Within r2SCAN, Ge 3d core electrons in thortveitite-type Sc₂Ge₂O₇ in C2/m, monoclinic (reference: germanium, in space group 227) is found to have a binding energy E_B (E_VBM = 0) of 28.17 eV, a core-electron binding energy shift (ΔCEBE) of -1.19 eV, an initial-state core-level shift of -2.33 eV and a final-state screening contribution to the chemical shift of 1.14 eV.
YCo₂Si₄ in Pnma, orthorhombic was studied in r2SCAN, where its N(E_F) equals 0.24 per eV per atom.
Within PET-MAD-S 1.6 (machine-learned potential), B₄PNSb₂ in Pmm2, orthorhombic is found to have a lowest zone-center optical phonon frequency (negative if imaginary) of -381.0 cm^-1.
The (010) surface of Pd5Te in C2/m (4.0 Å film) was studied in r2SCAN (remark: doubtful), where its N(E) within ~0.2 eV of E_F equals 0.855 states/eV per atom.